Task: estimate the DFT-r2SCAN result for the (0001) surface of Hf2Fe12P7 in P-6 (ending in HfFe6P4 over HfFe6P3 and, on the other side, ending in HfFe6P3 over HfFe6P4).
Answer: mean specific surface energy 2.33 J/m2 and average tensile surface stress (τ_11 + τ_22)/2 -0.5 N/m

Q: What does DFT-r2SCAN give for the (20-1) surface of Ag3P11 in Cm (ending in P over Ag and, on the other side, ending in 2 P over P and Ag)?
A: The mean specific surface energy is 0.51 J/m2, the E_CBM − E_SS (lowest unoccupied surface state) is 0.50 eV and the average tensile surface stress (τ_11 + τ_22)/2 is -0.4 N/m.

Q: What does r2SCAN+U give for the (111) surface of BaMgCoF6 in C2/c (ending in F over Ba and, on the other side, ending in F over Co and F)?
A: The mean specific surface energy is 0.61 J/m2, the E_CBM − E_SS (lowest unoccupied surface state) is 0.57 eV and the average tensile surface stress (τ_11 + τ_22)/2 is 0.1 N/m.

Task: estimate the r2SCAN+rVV10 result for the (001) surface of BiGe4Te5 in Immm (ending in Ge over Te, Te, Ge and Ge and, on the other side, ending in BiTe over Ge).
Answer: mean specific surface energy 0.40 J/m2 and average tensile surface stress (τ_11 + τ_22)/2 0.9 N/m

Task: estimate the DFT-r2SCAN result for the (101) facet of BeGe2N4Zn in I-4 (a half-occupied layer of Zn termination above N).
Answer: mean specific surface energy 2.63 J/m2 and average tensile surface stress (τ_11 + τ_22)/2 0.3 N/m

Q: What does DFT-r2SCAN give for the (10-10) facet of Al3La9O2 in P-3m1 (LaAl termination above 2 La and, on the other side, 2 La termination above LaAlO, 2 La and LaAlO)?
A: The mean specific surface energy is 0.96 J/m2 and the average tensile surface stress (τ_11 + τ_22)/2 is 0.9 N/m.

Task: estimate the DFT-r2SCAN result for the (101) facet of MnRuSi2Y in I-4m2 (Mn termination above Si and, on the other side, Y termination above Ru).
Answer: mean specific surface energy 2.09 J/m2 and average tensile surface stress (τ_11 + τ_22)/2 0.8 N/m

Task: estimate the DFT-r2SCAN result for the (30-1) facet of Cd2OS in Cm (Cd termination above CdO2S2 and, on the other side, 2 Cd termination above CdO2S2).
Answer: mean specific surface energy 0.64 J/m2, occupied surface-state energy referenced to the valence band top 0.24 eV and average tensile surface stress (τ_11 + τ_22)/2 0.0 N/m

Q: What does DFT-r2SCAN give for the (100) facet of BaCuN in C2/c (Cu termination above Ba and, on the other side, Ba termination above N)?
A: The mean specific surface energy is 1.04 J/m2 and the average tensile surface stress (τ_11 + τ_22)/2 is 0.2 N/m.

Q: What does DFT-r2SCAN give for the (10-11) surface of LiRh in P-6m2 (ending in Li over Rh and, on the other side, ending in Rh over Li)?
A: The mean specific surface energy is 1.50 J/m2 and the average tensile surface stress (τ_11 + τ_22)/2 is 1.1 N/m.

Q: What does DFT-r2SCAN give for the (101) surface of ZnBe2Se3 in Cc (ending in Se over ZnBe2Se)?
A: The mean specific surface energy is 0.49 J/m2, the E_CBM − E_SS (lowest unoccupied surface state) is 0.25 eV and the average tensile surface stress (τ_11 + τ_22)/2 is 0.4 N/m.

Task: estimate the DFT-r2SCAN result for the (11-20) facet of Ni4Ti3 in R-3 (2 Ni termination above Ti and, on the other side, Ti termination above Ni).
Answer: mean specific surface energy 2.15 J/m2 and average tensile surface stress (τ_11 + τ_22)/2 1.7 N/m

Task: estimate the DFT-r2SCAN result for the (0001) facet of Cu3Mg2Ni in R-3m (a half-occupied layer of Mg termination above Ni and, on the other side, a half-occupied layer of Mg termination above 3 Cu).
Answer: mean specific surface energy 1.56 J/m2 and average tensile surface stress (τ_11 + τ_22)/2 0.6 N/m

Q: What does DFT-r2SCAN give for the (10-11) facet of Ca4O6Pd in R-3c (O termination above 2 Ca and, on the other side, Ca termination above O)?
A: The mean specific surface energy is 1.31 J/m2, the occupied surface-state energy referenced to the valence band top is 0.42 eV, the E_CBM − E_SS (lowest unoccupied surface state) is 0.83 eV and the average tensile surface stress (τ_11 + τ_22)/2 is 0.7 N/m.

Q: What does DFT-r2SCAN give for the (110) surface of InVO2(SeO3)2 in Pm (ending in O over OSe, half a plane of O and InOSe and, on the other side, ending in half a plane of O over O, O, OSe, VO, In and O)?
A: The mean specific surface energy is 0.57 J/m2 and the average tensile surface stress (τ_11 + τ_22)/2 is -0.1 N/m.

Task: estimate the DFT-r2SCAN result for the (110) facet of P12Ru4Y in Im-3 (a half-occupied layer of P termination above 2 P).
Answer: mean specific surface energy 1.62 J/m2 and average tensile surface stress (τ_11 + τ_22)/2 0.4 N/m

Q: What does DFT-r2SCAN give for the (010) facet of AlMo2W in Ama2 (2 Al termination above WMo and, on the other side, WMo termination above 2 Mo)?
A: The mean specific surface energy is 3.12 J/m2 and the average tensile surface stress (τ_11 + τ_22)/2 is 3.7 N/m.

Task: estimate the DFT-r2SCAN result for the (011) facet of CdPt2Sr2 in Immm (Cd termination above Pt and, on the other side, Pt termination above Sr).
Answer: mean specific surface energy 0.79 J/m2 and average tensile surface stress (τ_11 + τ_22)/2 0.5 N/m

Q: What does r2SCAN+U give for the (001) facet of cebaite-(Ce) (Ba3C5Ce2F2O15) (2 O termination above BaC and, on the other side, F termination above Ba)?
A: The mean specific surface energy is 0.55 J/m2, the occupied surface-state energy referenced to the valence band top is 0.14 eV, the E_CBM − E_SS (lowest unoccupied surface state) is 0.21 eV and the average tensile surface stress (τ_11 + τ_22)/2 is 0.6 N/m.

Q: What does DFT-r2SCAN give for the (100) facet of Ag16Ca6N in Im-3m (4 Ag termination above Ca2Ag4 and, on the other side, Ca4Ag4N termination above 4 Ag)?
A: The mean specific surface energy is 0.83 J/m2 and the average tensile surface stress (τ_11 + τ_22)/2 is 0.5 N/m.

Q: What does r2SCAN+rVV10 give for the (112) facet of FSb3Sr5 in I4/mcm (Sb termination above Sr and, on the other side, 2 Sr termination above Sr)?
A: The mean specific surface energy is 0.72 J/m2, the E_CBM − E_SS (lowest unoccupied surface state) is 0.30 eV and the average tensile surface stress (τ_11 + τ_22)/2 is 0.3 N/m.

Q: What does DFT-r2SCAN give for the (100) surface of Sm3InS6 in Pnnm (ending in half a plane of S over S)?
A: The mean specific surface energy is 0.74 J/m2, the occupied surface-state energy referenced to the valence band top is 0.33 eV and the average tensile surface stress (τ_11 + τ_22)/2 is 1.6 N/m.

Q: What does r2SCAN+rVV10 give for the (100) facet of cubic antiperovskite Ba3OSn (BaSn termination above Ba2O and, on the other side, Ba2O termination above BaSn)?
A: The mean specific surface energy is 0.77 J/m2 and the average tensile surface stress (τ_11 + τ_22)/2 is 0.8 N/m.

Q: What does DFT-r2SCAN give for the (110) surface of HfTiN in Cmmm (ending in Ti over N and, on the other side, ending in Hf over N)?
A: The mean specific surface energy is 2.98 J/m2 and the average tensile surface stress (τ_11 + τ_22)/2 is 3.0 N/m.